Simulation summary

| compound | symmetry | theory | remark | result |
|---|---|---|---|---|
| MgZr2N | R-3m, no. 166 | PET-OMat-S (machine-learned potential) | - | unit cell volume (hexagonal axes, Z = 3) 217.2 Å³ |
| NiV2O6 | P-1 | DFT-r2SCAN | - | cell volume V 289.2 Å³; number of formula units Z 3 |
| Ba2CaH2Te2 | I4/mmm | DFT-r2SCAN | - | volume of the conventional unit cell 423.6 Å³; number of atoms in the cell 14 |
| ZrSe2 | P42/nmc, no. 137 | DFT-PBE | - | volume of the conventional unit cell 146.6 Å³; number of formula units Z 2; volume per atom 24.44 Å³ |
| Cu3ZnO4 | Cm, no. 8 | DFT-r2SCAN | - | conventional cell volume (Z = 20) 1773 Å³; volume per atom 11.08 Å³ |
| Mg3Ir2CdSi2 | Cm | DFT-PBEsol | - | unit cell volume 265.8 Å³; number of formula units Z 2 |
| IrMn | P4/mmm | DFT-PBE | not the ground state | unit cell volume (Z = 1) 25.87 Å³ |
| CaCu2Sn2 | C2/m, no. 12 | MACE-MPA-0 (machine-learned potential) | - | cell volume (10 atoms) 218.0 Å³ |
| Cs2TeF6 | Fm-3m | DFT-r2SCAN | - | volume of the conventional unit cell 804.2 Å³; number of atoms in the cell 36 |
| Tc6CoGe | P-6m2, no. 187 | DFT-r2SCAN | - | unit-cell volume 108.8 Å³; number of atoms in the cell 8; volume per atom 13.60 Å³ |
| CdI2-type SnSe2 | - | rVV10 | - | volume of the conventional unit cell (3 atoms) 81.43 Å³ |
| MnZr6Cl15 | Im-3m, no. 229 | r²SCAN+rVV10 | - | conventional cell volume 1058 Å³; number of formula units Z 2 |